compound	space group	system	functional	adsorption energy of the undissociated H₂ molecule with the r²SCAN meta-GGA [eV]
Sr3Mg2In9	Immm	(123) surface	DFT (r2SCAN)	-0.11